Computed values

compound	space group	case	theory	remark	result
Si-Mg-O-N glass (cation ratio Si:Mg = 77:23, N/(N+O) = 0.32)	-	-	r2SCAN+rVV10	a learned potential made the glass	harmonic phonon specific heat at 100 K 0.230 J/g·K; harmonic phonon specific heat at 150 K 0.393 J/g·K; harmonic phonon specific heat at 200 K 0.533 J/g·K; harmonic phonon specific heat at 250 K 0.650 J/g·K; harmonic phonon specific heat at room temperature 0.748 J/g·K; harmonic phonon specific heat at 400 K 0.893 J/g·K
ZrIrCuAl	F-43m, cubic	-	hybrid DFT (HSE06)	-	calculated bandgap 0.00 eV
Pd3Ag2Sn	Cmmm	(010) surface, 6.1 Å film	DFT (PBEsol)	-	electron work function 4.58 eV
CaY5Ag4	P4/mmm, tetragonal	-	DFT (r2SCAN)	-	calculated bandgap 0.00 eV